Calculations on TlCu4Se3 (P4/mmm) with PET-OMAD-S (machine-learned potential) yield a unit cell volume of 148.4 Å³ and a number of formula units Z of 1.